First-principles data

δ′-Ti₂N (space group I4₁/amd, tetragonal)
functional: r2SCAN
elastic constant C11: 401 GPa
elastic constant C12: 135 GPa
elastic constant C13: 92.0 GPa
elastic constant C33: 316 GPa
elastic constant C44: 122 GPa
elastic constant C66: 76.3 GPa

La₆ZnAl₃ (space group P2₁/m, monoclinic)
functional: r2SCAN
elastic constant C11: 69.2 GPa
elastic constant C12: 26.9 GPa
elastic constant C13: 26.8 GPa
elastic constant C22: 60.8 GPa
elastic constant C23: 20.9 GPa
elastic constant C33: 74.7 GPa

Mg3Rh2Ga4 (space group C2/m)
functional: r2SCAN
elastic constant C46: 22.2 GPa

LaY2Pt4 (space group Immm)
functional: r2SCAN
elastic constant C44: 18.5 GPa
elastic constant C55: 19.6 GPa
elastic constant C66: 45.4 GPa

BaMgAsF (space group P4/nmm, tetragonal)
functional: r2SCAN
elastic constant C11: 105 GPa
elastic constant C12: 17.2 GPa
elastic constant C13: 33.1 GPa
elastic constant C33: 64.0 GPa
elastic constant C44: 29.9 GPa
elastic constant C66: 29.8 GPa

Zr3Mn4Ge4 (space group Immm)
functional: r2SCAN
elastic constant C44: 73.7 GPa
elastic constant C55: 80.5 GPa
elastic constant C66: 99.0 GPa

Y₃RuIn₃Sn₂ (space group P-62m, hexagonal)
functional: r2SCAN
elastic constant C11: 125 GPa
elastic constant C12: 47.7 GPa
elastic constant C13: 50.4 GPa
elastic constant C33: 131 GPa
elastic constant C44: 57.4 GPa

Sr2CaAu2 (space group P4/mbm)
functional: r2SCAN
elastic constant C11: 55.9 GPa
elastic constant C12: 26.0 GPa
elastic constant C13: 31.8 GPa
elastic constant C33: 52.3 GPa
elastic constant C44: 20.2 GPa
elastic constant C66: 16.3 GPa

YInSeS (space group P-6m2, hexagonal)
functional: r2SCAN+rVV10
elastic constant C11: 78.1 GPa
elastic constant C12: 27.6 GPa
elastic constant C13: 27.8 GPa
elastic constant C33: 88.6 GPa
elastic constant C44: 23.0 GPa

natrolite (Na₂Al₂Si₃O₁₀·2H₂O)
functional: r2SCAN
elastic constant C11: 78.2 GPa
elastic constant C12: 28.3 GPa
elastic constant C13: 37.3 GPa
elastic constant C22: 80.0 GPa
elastic constant C23: 36.7 GPa
elastic constant C33: 142 GPa

Mo2SbSe2 (space group P21/m)
functional: r2SCAN
elastic constant C44: 55.2 GPa
elastic constant C55: 56.5 GPa
elastic constant C66: 59.3 GPa
elastic constant C15: 5.1 GPa
elastic constant C25: -1.6 GPa

Ca2GaRuO6 (space group P21/c)
functional: r2SCAN
elastic constant C11: 283 GPa
elastic constant C12: 133 GPa
elastic constant C13: 127 GPa
elastic constant C22: 290 GPa
elastic constant C23: 125 GPa
elastic constant C33: 302 GPa